Calculated properties

At the r²SCAN level, CdRb4Br6 [R-3c] shows a cell volume (hexagonal axes, Z = 6) of 2435 Å³. At the r2SCAN+U+rVV10 level, Rb2MnBrCl4 [P4/mmm] shows a cell volume (Z = 1) of 250.8 Å³. At the r2SCANh level, 10H-SiC [P3m1] shows a cell volume of 205.6 Å³, a number of formula units Z of 10 and a volume per atom of 10.28 Å³. At the r²SCAN level, In2Pt2RhY3Ge [Amm2] shows a cell volume (18 atoms) of 373.1 Å³. At the r²SCAN level, CuIr2 [P-3m1] shows a cell volume of 40.47 Å³ and a number of atoms in the cell of 3. According to PBEsol, LiC [Immm] has a cell volume of 91.07 Å³ and a number of atoms in the cell of 8. At the PET-OMAD-S (machine-learned potential) level, Na3InSe2 [Pmmm] shows a cell volume of 188.3 Å³ and a number of atoms in the cell of 6. At the PET-MAD-S 1.6+D3(BJ) (machine-learned potential) level, ZrCu3NaSe2S2 [Cmm2] shows a cell volume (Z = 2) of 385.6 Å³ and a volume per atom of 21.42 Å³. At the PET-OMAD-S (machine-learned potential) level, InCuAu2 [Fm-3m] shows a cell volume of 265.9 Å³ and a number of atoms in the cell of 16. According to HSE06, TaTe [P-6m2] has a cell volume (2 atoms) of 42.00 Å³. According to PBEsol, RhCo2Ni2 [Immm] has a cell volume of 111.5 Å³, a number of atoms in the cell of 10 and a volume per atom of 11.15 Å³. According to r²SCAN, MoV2 [Fmmm] has a cell volume of 168.2 Å³ and a number of atoms in the cell of 12.